## Hg2SbI (P3m1, trigonal)
SevenNet-0 (machine-learned potential) results
unit-cell volume: 136.6 Å³
number of formula units Z: 1
volume per atom: 34.14 Å³

## Zn6SeTe5 (Cm)
PET-MAD-S 1.6 (machine-learned potential) results
unit-cell volume: 659.6 Å³
number of atoms in the cell: 24

## LaCd2SiN (Cmcm, orthorhombic)
r2SCAN results
unit-cell volume (Z = 4): 398.4 Å³

## IrAsTe (Pca2_1, orthorhombic)
MACE-MPA-0+D3(BJ) (machine-learned potential) results
unit-cell volume (Z = 4): 236.5 Å³
volume per atom: 19.71 Å³

## Ag2HgSiTe2Se2 (Pc, monoclinic)
MACE-MPA-0 (machine-learned potential) results
unit-cell volume (16 atoms): 475.0 Å³
volume per atom: 29.68 Å³

## Mg4AgCu (I422, tetragonal)
r2SCAN+rVV10 results
unit-cell volume (12 atoms): 227.5 Å³

## LaCoGeN (P4/nmm)
PBEsol results
unit-cell volume (Z = 2): 124.1 Å³
volume per atom: 15.51 Å³

## WAl3 (P4/mmm, tetragonal)
PET-OMat-S (machine-learned potential) results
unit-cell volume: 63.95 Å³
number of formula units Z: 1

## Ba2CdGa (Fm-3m, cubic)
LDA results
unit-cell volume (16 atoms): 512.8 Å³
volume per atom: 32.05 Å³

## Cu2Mg2Se2S (R3m, rhombohedral)
HSEsol results
unit-cell volume (hexagonal axes, 21 atoms): 366.2 Å³
volume per atom: 17.44 Å³

## ordered Ga0.5Al0.5Sb0.5As0.5 (I2_12_12_1, orthorhombic)
PET-MAD-S 1.6 (machine-learned potential) results
unit-cell volume: 413.7 Å³
number of atoms in the cell: 16

## TlBr2I (C2/m, monoclinic)
r2SCAN+rVV10 results
unit-cell volume: 284.1 Å³
number of atoms in the cell: 8
volume per atom: 35.51 Å³

## KTl (P-62m)
r2SCAN results
unit-cell volume: 991.5 Å³
number of formula units Z: 11

## Ag4CuCl5 (R3m, rhombohedral)
HSE06 results
unit-cell volume (hexagonal axes, 30 atoms): 776.4 Å³

## Sr2AgP (R-3m, rhombohedral)
r2SCAN results
unit-cell volume (hexagonal axes, Z = 3): 396.6 Å³
volume per atom: 33.05 Å³

## ZrSn2S2Se4 (P3m1, trigonal)
rVV10 results
unit-cell volume (Z = 1): 231.2 Å³

## MgPdAg2 (P4/mmm)
PBEsol results
unit-cell volume: 64.12 Å³
number of formula units Z: 1
volume per atom: 16.03 Å³

## Ag2LiCl2Br (P3m1, trigonal)
PET-MAD-S 1.6+D3(BJ) (machine-learned potential) results
unit-cell volume (6 atoms): 123.0 Å³

## rock-salt BaS (Fm-3m)
r2SCAN results
unit-cell volume (Z = 4): 265.4 Å³
volume per atom: 33.18 Å³

## RbGdSeS (P2/m, monoclinic)
PBEsol results
unit-cell volume: 229.4 Å³
number of formula units Z: 2

## Sc3AlN (Pm-3m)
PET-OMat-S (machine-learned potential) results
unit-cell volume: 86.27 Å³
number of atoms in the cell: 5

## NaKSeO4 (I-4, tetragonal)
r2SCAN results
unit-cell volume: 284.9 Å³
number of formula units Z: 2

## Co2HfSi2 (I4/mmm, tetragonal)
PBEsol results
unit-cell volume (10 atoms): 129.6 Å³
volume per atom: 12.96 Å³

## Cd4S2SeTe (P3m1)
LDA results
unit-cell volume: 218.8 Å³
number of atoms in the cell: 8

## NaZnBi (F-43m, cubic)
vdW-DF-cx results
unit-cell volume: 302.4 Å³
number of formula units Z: 4

## PdNi (C2/m, monoclinic)
PBE results
unit-cell volume: 106.1 Å³
number of formula units Z: 4

## Ta2Sn2S6TeSe (Cm, monoclinic)
r2SCAN results
unit-cell volume: 619.5 Å³
number of formula units Z: 2

## LiInSSe (I2_12_12_1, orthorhombic)
PBEsol results
unit-cell volume: 384.0 Å³
number of atoms in the cell: 16
volume per atom: 24.00 Å³

## Ca3Zr2Nb2N8 (C2, monoclinic)
r2SCAN results
unit-cell volume (30 atoms): 407.7 Å³

## CeAgPb (P6_3mc, hexagonal)
PET-OMat-S (machine-learned potential) results
unit-cell volume: 163.1 Å³
number of atoms in the cell: 6

## HfTi3CN3 (Pm-3m, cubic)
PET-OMAD-S (machine-learned potential) results
unit-cell volume (8 atoms): 80.29 Å³

## CsRb2Sc2AlF12 (P-1)
r2SCAN results
unit-cell volume: 619.2 Å³
number of atoms in the cell: 36